With PBEsol, we obtain for trigonal Cs3Sb2Cl9 (space group P321) a unit cell volume of 457.0 Å³, a number of formula units Z of 1 and a volume per atom of 32.64 Å³.
Calculations on WMoO4 (space group Cmmm) with r2SCAN+U yield a volume of the conventional unit cell of 141.4 Å³ and a number of atoms in the cell of 12.
With r2SCAN, we obtain for orthorhombic Hf3NbO8 (space group Cmmm) a volume of the unit cell (24 atoms) of 256.0 Å³.
With PET-OMat-S (machine-learned potential), we obtain for orthorhombic NbRuCo2 (space group Amm2) a volume of the conventional unit cell (Z = 4) of 209.7 Å³ and a volume per atom of 13.11 Å³.
Calculations on Sn2NS (space group P4/mmm) with PBE yield a unit-cell volume of 78.70 Å³ and a number of atoms in the cell of 4.
With r2SCAN, we obtain for tetragonal DyNbO4 a cell volume of 295.4 Å³ and a number of formula units Z of 4.
With r2SCAN+rVV10, we obtain for ZnBi2F8 (space group C2/m) a conventional cell volume of 311.8 Å³ and a number of formula units Z of 2.
Calculations on TiAuGa (space group P-6m2) with r2SCAN yield a conventional cell volume of 98.52 Å³ and a number of atoms in the cell of 6.